Sc3NiRh2In3 (space group P-62m) by DFT-r2SCAN => N(EF) 0.64 per eV per atom
Hf₅Fe₄Ag intermetallic (space group P4/mmm, No. 123) by DFT-r2SCAN => N(EF) 0.44 per eV per atom
Ag₂BPPd₆ (space group R3̄, No. 148) by DFT-r2SCAN => N(EF) 0.24 per eV per atom
MgHf2Zr (space group P4/mmm) by DFT-r2SCAN => N(EF) 0.97 per eV per atom
Ba₆RhPd₃ intermetallic (space group P2₁/c, No. 14) by DFT-r2SCAN => N(EF) 0.60 per eV per atom
Ca8LaPt6 (space group R-3) by DFT-r2SCAN => N(EF) 0.35 per eV per atom
ScZrTi2As2 (space group I4mm) by DFT-r2SCAN => N(EF) 0.38 per eV per atom
Ca₂GeRh₂Si (space group P4mm, No. 99) by DFT-r2SCAN => N(EF) 0.46 per eV per atom